Computed values

## AuScY (P-62m, No. 189)
r2SCAN results
average Bader volume of Y: 17.7 Å³
average Bader volume of Sc: 13.5 Å³
average Bader volume of Au: 40.4 Å³

## NbRuIrZn (F-43m)
r2SCAN results
mean Bader charge on niobium atoms: 1.50 e
mean Bader charge on ruthenium atoms: -0.59 e
mean Bader charge on iridium atoms: -1.29 e
mean Bader charge on zinc atoms: 0.39 e

## GaScO3 (P63/mmc, No. 194)
r2SCAN results
n-type DOS effective mass: 0.40 m0
electron effective density of states (Nc) at 300 K: 6.3e+18 per cm³
energy offset of the second conduction band from the first: 0.96 eV
hole effective mass mh*: 1.3 m0
hole density-of-states effective mass: 1.9 m0
hole effective density of states (Nv) at 300 K: 6.5e+19 per cm³

## RuTiSr4O8 (Cmmm, No. 65)
r2SCAN results
vibrational Helmholtz free energy at 50 K: 54 meV atom⁻¹
vibrational Helmholtz free energy at 100 K: 52 meV atom⁻¹
vibrational Helmholtz free energy at 200 K: 41 meV atom⁻¹
vibrational Helmholtz free energy at 298 K: 21 meV atom⁻¹
vibrational Helmholtz free energy at 600 K: -80 meV atom⁻¹
vibrational Helmholtz free energy at 1000 K: -269 meV atom⁻¹